According to rSCAN, NiPtAuZn [P4/mmm] (1 + 1 superlattice) (remark: doubtful: it includes the strain energy of another functional's geometry) has an E_f of -0.24 eV per atom.
At the r2SCAN+rVV10 level, Ba2CuAu3Sb4 [P-4m2] shows an E_f of -0.62 eV per atom.
At the DFT (r2SCAN) level, Sr3LaAg4 [P4/mmm] shows an E_f of -0.24 eV per atom.
At the DFT (r2SCAN) level, CaZn2(O2)(PO4)2 [C2/c] shows an E_f of -2.12 eV per atom.